r²SCAN and HSE06 run on Ba2NdO6Ru (C2/m) finished: ε(0) = 28
r²SCAN+rVV10 run on Pm-3m CsPbBr3(110) on F-43m NbRuSb(110) finished: interface separation energy = 1.13 J/m², minimum interfacial distance = 2.58 Å, interfacial dipole shift = 0.557 eV
PET-MAD-S 1.6 (machine-learned potential) run on Al3As2B2P3 (R3m) finished: formation enthalpy = -0.3 eV per atom
DFT (r2SCAN) run on GeO3Sr (R-3) finished: VB1–VB2 splitting = 0.02 eV